DFT results

tetragonal Cu$_2$InGaSe$_4$ in I-42m
functional: HSE06
calculated max. energy gap near E$_F$: 0.857 eV
calculated HOMO-LUMO energy gap ΔE$_{HL}$: 0.857 eV

tetragonal Na$_2$Ti$_2$As$_2$O in I4/mmm
functional: r²SCAN+rVV10
longitudinal sound speed: 5.54 km/s
transverse sound velocity v$_t$: 3.19 km/s
Debye temperature: 394 K

Ni5O6 in C2/m
functional: r²SCAN+U shifted to the HSE06 gap
RI at 589 nm (vibration direction 33° from a): 2.42
index of refraction at 589 nm for light polarized 54° from the c-axis: 3.82
refractive index along the b axis at 589 nm: 4.04

rhombohedral La$_4$Ni$_2$InB$_6$ in R-3m
functional: PBEsol
E$_{form}$: -0.52 eV/atom

Ba2NiIrO6 in Fm-3m, at 300 K
functional: r²SCAN+U
median MFP of heat-carrying phonons: 33 nm
median group velocity of heat-carrying phonons: 2.7 km/s
median relaxation time of heat-carrying phonons: 13 ps

orthorhombic La$_3$SbS$_6$ in Cmc2$_1$, antisite antimony on the lanthanum sublattice (SbLa), Wyck. 8b, frac. coords. 0.19 0.4 0.08
functional: r²SCAN+rVV10 with HSE06 band edges
remark: further charges may be stable
ZPL (e⁻ capture at q = +1): 1.70 eV
lattice relaxation energy for electron capture by the +1 charge state: 0.41 eV
⟨ħω⟩ (e⁻ capture, initial q = +1): 32 meV
HR factor S, lower limit (e⁻ capture, charge state +1): 12.8
classical NMP barrier (e⁻ capture, initial charge state +1): 1.01 eV
PL band maximum ħω_max for radiative capture of a CBM electron in charge state +1: 1.29 eV

Rb2BaMgBi2 in Pmc21
functional: r²SCAN+rVV10
volume: 39.0 Å³/atom

orthorhombic HfPd$_2$Pt$_5$ in Fmmm
functional: r²SCAN
imaginary dielectric function ε$_2$ (interband only) at 3 eV: 12
imaginary dielectric function ε$_2$ (interband only) at 5 eV: 8.2

tetragonal SrPdPtSi$_2$ in I-4m2, Sr 3d5/2
functional: HSE06
binding energy E$_B$ (E$_F$ = 0): 131.27 eV

monoclinic Ta$_2$Pd$_6$Pt in C2/m
functional: r²SCAN
average Bader volume of Ta: 12.9 Å^3
average Bader volume of Pd: 15.8 Å^3
average Bader volume of Pt: 17.6 Å^3

CsK3Na2Sb2 in P3m1
functional: r²SCAN+rVV10
calculated lowest direct bandgap: 0.80 eV
calculated band gap with SOC: 0.65 eV

bixbyite Y$_2$O$_3$, nitrogen-for-oxygen substitution complexed with a germanium-for-yttrium substitution (NO–GeY)
functional: r²SCAN
charge-state transition level (4+/3+) referenced to the VBM: 0.32 eV
charge-state transition level (3+/+) referenced to the VBM: 0.96 eV
charge-state transition level (+/0) referenced to the VBM: 1.38 eV
charge-state transition level (0/2-) referenced to the VBM: 3.38 eV

orthorhombic LaPd$_5$Al$_2$ in Immm
functional: r²SCAN
Al 3p PDOS per atom integrated over occupied states: 1.9
occupied Al 3p band center relative to the Fermi level: -3.52 eV

monoclinic Ba$_3$WO$_6$ in C2/m, (010) face, film 6.1 angstroms in thickness
functional: HSE12
calculated direct gap E$_g$,dir: 3.953 eV

baddeleyite (ZrO$_2$), germanium-for-zirconium substitution complexed with a germanium-for-zirconium substitution (GeZr–GeZr)
functional: HSE06
total magnetization for charge state q = +1: 1 μ_B
total magnetization for charge state q = 0: 0 μ_B
total magnetization for charge state q = -2: 0 μ_B
total magnetization for charge state q = -4: 0 μ_B

tetragonal Ti$_3$Mn$_2$In in P4/mmm, (100) face, Mn$_2$In termination above 3 Ti
functional: r²SCAN
WF: 3.72 eV

Cu$_3$NbS$_4$(100)/SrTiO$_3$(100) junction
functional: r²SCAN+rVV10
minimum atom–atom distance between film and substrate: 1.82 angstrom

orthorhombic Ti$_3$Mo$_3$B$_4$ in Amm2
functional: r²SCAN
plasma frequency: 3.81 eV
root mean square (RMS) electron velocity on the Fermi surface: 4.28 ×10⁵ m/s
ρ$_{0λ}$ product: 15.0 ×10⁻¹⁶ Ω m²
lowest free-carrier plasma energy: 3.00 eV
max. plasma freq.: 5.04 eV
product of resistivity and electron mean free path along the most favourable axis: 8.76 ×10⁻¹⁶ Ω m²

monoclinic Li$_3$IrO$_4$ in C2/m
functional: r²SCAN
m$_e$* (DOS): 14 m_0
N$_c$ at 300 K: 1.4e+21 cm^-3
energy separation to the next conduction band of the same spin: 0.05 eV
hole mass: 12 m_0
m*$_{DOS}$,h: 15 m_0
300 K effective density of valence-band states N$_V$: 1.4e+21 cm^-3

tetragonal Ti$_5$MoZn$_4$ in P4/mmm
functional: PBEsol
electronic density of states near the Fermi level (within about 0.2 eV): 0.699 states/eV per atom
isotropic shear modulus μ (Hill approximation): 55.19 GPa
E$_{Hill}$: 145.5 GPa
elastic stiffness constant C$_{11}$: 182.2 GPa
elastic stiffness constant C$_{12}$: 123.6 GPa
elastic stiffness constant C$_{13}$: 108.5 GPa

BaSnO3 in Cmcm
functional: PBEsol
max. Γ phonon freq. (computed cell): 626.6 1/cm

tetragonal Rb$_2$SnI$_2$Br$_2$ in I4/mmm
functional: HSE06
calculated lowest direct bandgap: 1.44 eV
calculated band gap with SOC: 1.25 eV
calculated minimum direct band gap with spin-orbit coupling: 1.25 eV

SnHg3S4 in Pmm2
functional: PBEsol
E$_{form}$: -0.15 eV/atom

Tl(0001) deposited on TiAl-terminated Ti$_3$AlN(001)
functional: r²SCAN+rVV10
ideal work of separation (W$_{sep}$): 1.57 J/m²
adhesion energy W$_{ad}$ (capped at twice the metal's surface energy): 0.94 J/m²
contact angle: 0 degrees
interfacial distance: 2.41 angstrom

orthorhombic MoNi$_{14}$Rh in Amm2
functional: r²SCAN
magnetic moment on the molybdenum atom: -0.07 μ_B
magnetic moment on the rhodium atom: 0.33 μ_B

cubic PdAuIn$_2$ in Fm-3m, at the lattice parameters of PdNiIn$_2$
functional: r²SCAN
lowest zone-center optical phonon frequency (negative if imaginary): 113.1 1/cm

ErNiSb(110)/TiO$_2$(110) (P4$_2$/mnm) junction
functional: r²SCAN+rVV10
separation work: 1.67 J/m²
minimum atom–atom distance between film and substrate: 2.08 angstrom
interface dipole (ID): -1.07 eV

orthorhombic ordered Ba$_{0.75}$Ca$_{0.25}$Se in Cmmm
functional: SCAN+rVV10
reciprocal of the direction-averaged inverse hole effective mass: 0.488 m_0

tetragonal CaCuAuGa$_2$ in I-4m2
functional: r²SCAN
wavelength of the reflectance dip: 720 nm
R$_{min}$ at the reflectivity dip: 67 %

ScHf2ZrAs4 in P2/m
functional: r²SCAN
bulk elastic modulus: 120 GPa

orthorhombic K$_2$NaAlBi$_2$ in Ibam
functional: r²SCAN+rVV10 shifted to the HSE06 gap
calculated excess of the optical onset over the energy gap: 0.10 eV
photon energy at which the direct absorption coefficient reaches 10 μm⁻¹: 1.79 eV
direct optical absorption coefficient α at λ = 589 nm: 19 per μm
theoretical maximum power conversion efficiency of a 0.5 μm thick solar cell from direct absorption: 29.5 %

rock-salt LaO in Fm-3m, -3% biaxial strain in the (001) plane
functional: LAK
electronic density of states near the Fermi level (within about 0.2 eV): 0.492 states/eV per atom
mean Fermi velocity ⟨v$_F$⟩: 7.198 10⁵ m/s
ΔE vs. the undeformed cell: 29.58 meV/atom
average in-plane stress (σ$_{xx}$ + σ$_{yy}$)/2 (tensile > 0): -9.764 GPa